Calculated properties

HfPd2 in I4/mmm was studied in r²SCAN, where its total magnetic moment per formula unit equals 0.00 μ_B.
zinc orthotitanate in I2₁2₁2₁, #24 was studied in r²SCAN, where its total magnetic moment per formula unit equals 0.00 μ_B.
Within HISS, Sn₂VO₆ in C2/m, #12 is found to have a total magnetic moment per formula unit of 1.00 μ_B.
Within SCAN, TiCo in Pm-3m, #221 (remark: not the ground state; doubtful) is found to have a total magnetic moment per formula unit of 0.90 μ_B.